NiCoScF7 [P21/c] by r2SCAN+U → magnetic moment 0.00 μB/formula unit
Fe4InGaN2 [P-6m2] by DFT-HSE06 (remark: another spin order may be lower) → total spin moment per formula unit 14.98 μB
B27 FeB by revTPSS → net magnetisation 1.19 μB per formula unit
Ba2TcF8 [C2/m] by DFT-r2SCAN → total magnetic moment 3.00 μB per formula unit
MgZrS3 [R-3] by DFT-r2SCAN → net magnetic moment 0.00 μB/formula unit
AgCd2GaO4 [I-42m] by DFT-r2SCAN → net moment 0.00 μB/formula unit
Sr3SnOS4 [I-43m] by DFT-r2SCAN → net moment 0.00 μB/formula unit
Y5Ir4Cu [P4/mmm] by DFT-r2SCAN → magnetic moment 0.00 μB/formula unit
FeF2 [C2/m] by HSE03 (remark: not the ground state) → total magnetic moment 4.00 μB per formula unit
CdAl2SiP4 [I-4] by r2SCAN+rVV10 → magnetic moment 0.00 μB/formula unit
GdHg [Pm-3m] by DFT-r2SCAN → magnetic moment per formula unit 7.81 μB
Ba3Cu2RuO9 [C2/m] by r2SCAN+U → total magnetic moment per formula unit 0.00 μB